First-principles data

compound	symmetry	functional	volume of the unit cell (Z = 4) [Å³]	volume per atom [Å³]
CaBeBr₄	#63	rev-vdW-DF2	690.0	28.75